Calculated properties

GGA-PBE run on Pb3ZrTi2O9 (space group P4mm) finished: unit-cell volume = 216.7 Å³, number of atoms in the cell = 15
r2SCAN meta-GGA run on SrAuN (space group F-43m) finished: volume of the conventional unit cell = 227.6 Å³, number of formula units Z = 4, volume per atom = 18.97 Å³
r2SCAN+rVV10 run on MoMn3AlAs4 (space group C2/m, #12) finished: cell volume (36 atoms) = 613.1 Å³
r2SCAN meta-GGA run on BaMgAu (space group P4/nmm, #129) finished: cell volume V (Z = 2) = 183.7 Å³, volume per atom = 30.61 Å³
GGA-PBEsol run on GaAl3P4 (space group Cc, #9) finished: unit-cell volume (32 atoms) = 652.4 Å³, volume per atom = 20.39 Å³
r2SCAN+SOC run on MgMo2Rh3 (space group P4/mmm, #123) finished: unit cell volume = 87.75 Å³, number of formula units Z = 1, volume per atom = 14.63 Å³
N12 run on MgZrZn (space group P4/nmm, #129) finished: unit cell volume = 114.8 Å³, number of atoms in the cell = 6
rev-vdW-DF2 run on Nb3MoSe8 (space group Pm) finished: conventional cell volume (12 atoms) = 256.1 Å³, volume per atom = 21.34 Å³
PET-OMat-S (machine-learned potential) run on K6Na6Bi3Sb (space group Cm, #8) finished: conventional cell volume = 1225 Å³, number of formula units Z = 2
rev-vdW-DF2 run on LaInSe3 (space group P21/m) finished: conventional cell volume = 299.8 Å³, number of atoms in the cell = 10
PET-OMat-S (machine-learned potential) run on Li2CdSiSe4 (space group I-4, #82) finished: conventional cell volume (Z = 2) = 398.8 Å³, volume per atom = 24.93 Å³
r2SCAN+D4 run on CS14 (space group R-3m, #166) finished: unit-cell volume (hexagonal axes) = 1155 Å³, number of atoms in the cell = 45
DFT-LDA run on B2 CoFe (space group Pm-3m) finished: unit-cell volume (2 atoms) = 21.11 Å³, volume per atom = 10.55 Å³
r2SCAN meta-GGA run on V3Si (space group Pm-3m) finished: unit cell volume (4 atoms) = 51.98 Å³
r2SCAN+rVV10 run on Cu2AuNbTe4 (space group P-42m) finished: volume of the conventional unit cell (Z = 1) = 216.1 Å³
r2SCAN+SOC run on LaPdZn2Si (space group Imm2, #44) finished: unit cell volume = 188.1 Å³, number of formula units Z = 2
GGA-PBEsol run on NaAlO2 (space group I-42d, #122) finished: volume of the conventional unit cell (16 atoms) = 196.1 Å³
PET-MAD-S 1.6 (machine-learned potential) run on HfN (space group P63/mmc, #194) finished: unit-cell volume (Z = 2) = 47.98 Å³
r2SCAN meta-GGA run on Bi2FeScO6 (space group P4/mmm, #123) finished: unit-cell volume (Z = 1) = 120.5 Å³
HSE06 hybrid DFT run on ZrNi4Au (space group F-43m, #216) finished: unit cell volume (24 atoms) = 310.5 Å³
PET-OMat-S (machine-learned potential) run on Pb2FeNbO6 (space group Fm-3m, #225) (remark: not the ground state) finished: cell volume = 508.7 Å³, number of atoms in the cell = 40
r2SCAN meta-GGA run on NiCr2S4 (space group C2/m, #12) finished: conventional cell volume = 225.7 Å³, number of formula units Z = 2, volume per atom = 16.12 Å³
PET-OMAD-S (machine-learned potential) run on Au2Ag3 (space group C2/m, #12) finished: unit-cell volume (Z = 2) = 167.4 Å³
r2SCAN meta-GGA run on TiMoN2 (space group P63/mmc, #194) finished: cell volume = 77.84 Å³, number of formula units Z = 2